Computed values

| Formula | Symmetry | Method | Remark | Result |
|---|---|---|---|---|
| Ti3TaIn2 | P4/mmm | r2SCAN | metallic, and in good metals electrons carry most of the heat | κ$_{e}$ (Wiedemann–Franz, 300 K) 20 W/(m·K); bulk-to-shear modulus ratio 2.04; longitudinal speed of sound 4.72 km s⁻¹; S-wave velocity V$_{S}$ 2.57 km s⁻¹; Debye velocity 2.87 km s⁻¹; Θ$_{D}$ 322 K; minimum lattice thermal conductivity κ$_{min}$ 0.78 W/(m·K) |
| YSc$_{5}$Ru$_{4}$ | P4/mmm, No. 123 | r2SCAN | - | ΔH$_{f}$ -0.48 eV atom⁻¹ |